Calculated properties

When CoFe2Ni in P-6m2, hexagonal is calculated with WC (remark: another spin order may be lower), the total magnetic moment per formula unit is 7.07 μB.
We ran GGA-PBE on Fe7B3 in P63mc and found that its total magnetic moment per formula unit is 12.9 μB.
When Ac2C2I in P3121 is calculated with GGA-PBEsol, the total magnetic moment per formula unit is 0.00 μB.
We ran r²SCAN on SnAl2ZnAs4 in I-4, tetragonal and found that its total magnetic moment per formula unit is 0.00 μB.
When bismuth antimonide in C2/m, monoclinic is calculated with r2SCAN+rVV10, the total magnetic moment per formula unit is 0.00 μB.
When CrRbI3 in C2/m, monoclinic is calculated with HSE (remark: another spin order may be lower), the total magnetic moment per formula unit is 4.0 μB.
We ran r2SCANh on Li4RhTa7O22 in C2 and found that its total magnetic moment per formula unit is 0.00 μB.
We ran GGA-PBEsol on W3GaInO12 in P213, cubic and found that its total magnetic moment per formula unit is 0.00 μB.
When As2PoTe2 in C2/m, monoclinic is calculated with r2SCAN+rVV10, the total magnetic moment per formula unit is 0.00 μB.
We ran r²SCAN on IrLaC2 in Cc, monoclinic and found that its total magnetic moment per formula unit is 0.00 μB.
When In3CuP2S2 in Fmm2, orthorhombic is calculated with r²SCAN, the total magnetic moment per formula unit is 0.00 μB.
We ran r²SCAN on Y2Pt4CdIn in P4/mmm and found that its total magnetic moment per formula unit is 0.00 μB.
When CoBaP2O7 in P-1, triclinic is calculated with r²SCAN (remark: other calculations of this phase find no net moment), the total magnetic moment per formula unit is 3.00 μB.
When Ta4W2AuTe in Cmcm is calculated with r²SCAN, the total magnetic moment per formula unit is 0.00 μB.
When Ta2SiO7 in P21 is calculated with GGA-PBE, the total magnetic moment per formula unit is 0.00 μB.
We ran HSE on Zn5Mg2O7 in Cc, monoclinic and found that its total magnetic moment per formula unit is 0.00 μB.
When KAlF4 in Amm2 is calculated with r²SCAN, the total magnetic moment per formula unit is 0.00 μB.
We ran GGA-PBE on ThP in Fm-3m and found that its total magnetic moment per formula unit is 0.00 μB.
We ran BEEF-vdW on VO in I-4m2 and found that its total magnetic moment per formula unit is 0.00 μB.
When Ir7Ni6 in R-3m, rhombohedral is calculated with r²SCAN, the total magnetic moment per formula unit is 0.00 μB.
When Li2CeMoO4 in I-4m2 is calculated with r2SCAN+U, the total magnetic moment per formula unit is 0.00 μB.
We ran r²SCAN on Ti8O13 in C2/m (remark: the magnetic order is undecided) and found that its total magnetic moment per formula unit is 1.34 μB.
We ran r²SCAN on AlCr3Mn2S8 in R-3m, rhombohedral (remark: other calculations of this phase find no net moment) and found that its total magnetic moment per formula unit is 1.00 μB.
We ran r2SCAN+U+rVV10 on FeSb3O6 in P21/c, monoclinic and found that its total magnetic moment per formula unit is 0.00 μB.